First-principles data

Q: What does HSE06 hybrid DFT give for C₁₂H₁₆O₃ in P-1?
A: The calculated E_g (direct) is 3.79 eV and the calculated E_g (with SOC) is 3.77 eV.